ZnPbF6 in R-3 / DFT-PBEsol / unit cell volume (hexagonal axes): 275.5 Å³ / number of atoms in the cell: 24
rock-salt hafnium nitride in Fm3̄m, no. 225 / MS2 / conventional cell volume: 90.97 Å³ / number of atoms in the cell: 8
Cd₃Ga₂ in P3̄m1, no. 164 / AM05 / volume of the unit cell: 107.3 Å³ / number of atoms in the cell: 5 / volume per atom: 21.46 Å³
PdAuCu₃ in C2/c, no. 15 / r2SCAN+rVV10 / cell volume: 264.4 Å³ / number of formula units Z: 4
Sc₃TiCo₂ in Fd3̄m, no. 227 / DFT-r2SCAN / unit cell volume: 1642 Å³ / number of atoms in the cell: 96 / volume per atom: 17.10 Å³
ZrFeRhGa in F4̄3m, no. 216 / DFT-PBEsol / volume of the conventional unit cell: 228.4 Å³ / number of atoms in the cell: 16
MoGeSi in I4mm / MACE-MPA-0 (machine-learned potential) / unit cell volume: 86.86 Å³ / number of atoms in the cell: 6
IrPd₂NiGe₂ in P4̄m2, no. 115 / DFT-PBE / unit cell volume (6 atoms): 89.49 Å³
Fe₆Ga₂B in P6̄2m, no. 189 / DFT-r2SCAN / unit cell volume: 104.3 Å³ / number of atoms in the cell: 9
MnPd in R-3m / DFT-PBE (remark: not the ground state) / cell volume (hexagonal axes, 6 atoms): 91.25 Å³
Ta₂Nb₃C₅ in R3̄m, no. 166 / DFT-PBE / volume of the conventional unit cell (hexagonal axes): 337.5 Å³ / number of formula units Z: 3
Tl₄MoO₅ in P31c, no. 159 / DFT-r2SCAN / volume of the unit cell (20 atoms): 516.2 Å³
Sc₅PtAu₂ in Pbam, no. 55 / DFT-r2SCAN / volume of the conventional unit cell: 327.8 Å³ / number of atoms in the cell: 16
In₂MnMgF₆ in Fm3̄m, no. 225 / DFT-HSE06 / unit cell volume (40 atoms): 584.6 Å³
AcAuSb in P63/mmc / DFT-r2SCAN / unit-cell volume (Z = 4): 352.1 Å³
Ga₆Se₅S in P3m1, no. 156 / r2SCAN+D3(BJ) / unit cell volume (12 atoms): 288.3 Å³
Cr₆ZnSi in Pm3̄, no. 200 / DFT-r2SCAN / unit cell volume: 103.0 Å³ / number of atoms in the cell: 8
NaTaAs2 in I-42d / DFT-PBEsol / unit cell volume: 462.8 Å³ / number of formula units Z: 4
IrGe₂ in Pnnm, no. 58 / PET-OMat-S (machine-learned potential) / conventional cell volume: 105.5 Å³ / number of atoms in the cell: 6 / volume per atom: 17.59 Å³
Zr₃V₅Co in Imma, no. 74 / DFT-r2SCAN / unit cell volume (36 atoms): 581.8 Å³
CsRb₂Ag₃Sb₂ in R3̄m, no. 166 / DFT-HSE06 / cell volume (hexagonal axes, 24 atoms): 860.4 Å³
titanium nitride fluoride in Pmmn, no. 59 / r2SCAN+rVV10 / conventional cell volume (Z = 2): 68.16 Å³
GaAlB₂O₆ in P2₁/c, no. 14 / DFT-r2SCAN / unit-cell volume: 319.6 Å³ / number of atoms in the cell: 40
HgMgSeTe in R3m, no. 160 / SevenNet-l3i5+D3(BJ) (machine-learned potential) / cell volume V (hexagonal axes): 372.4 Å³ / number of atoms in the cell: 12
WMoO₆ in P4/nmm, no. 129 / r2SCAN+U / cell volume: 224.8 Å³ / number of formula units Z: 2 / volume per atom: 14.05 Å³
NaAsS₂ in C2/c, no. 15 / MACE-MPA-0 (machine-learned potential) / cell volume V (16 atoms): 375.4 Å³ / volume per atom: 23.46 Å³
Sn₃CdSe₄ in C2/m, no. 12 / rev-vdW-DF2 / cell volume (Z = 4): 850.8 Å³
magnesium gallium selenide in R3̄m, no. 166 / rev-vdW-DF2 / unit cell volume (hexagonal axes, 21 atoms): 515.8 Å³
B1 tantalum carbide / DFT-r2SCAN / cell volume (8 atoms): 88.84 Å³
ScGe₂SbSe₅ in P3m1, no. 156 / DFT (LDA) / unit-cell volume (9 atoms): 203.0 Å³ / volume per atom: 22.56 Å³
rutile titanium dioxide in P4₂/mnm, no. 136 / PW91 / volume of the unit cell: 63.82 Å³ / number of formula units Z: 2
Y₄PdAu₂Zn in R3̄m, no. 166 / DFT-r2SCAN / cell volume V (hexagonal axes): 541.0 Å³ / number of formula units Z: 3 / volume per atom: 22.54 Å³